First-principles data

We ran LDA on MoP [P-6m2] and found that its unit cell volume is 27.99 Å³ and its number of formula units Z is 1.
When cubic Yb4Pd7Ge6 [Im-3m] is calculated with r²SCAN, the volume of the conventional unit cell is 613.0 Å³ and the number of formula units Z is 2.
We ran MACE-MPA-0+D3(BJ) (machine-learned potential) on monoclinic CaZrTi2O7 [C2] and found that its unit cell volume is 314.7 Å³, its number of formula units Z is 2 and its volume per atom is 14.30 Å³.
When orthorhombic AlYGaSn [Pmmm] is calculated with r2SCAN+rVV10, the unit-cell volume is 84.81 Å³ and the number of formula units Z is 1.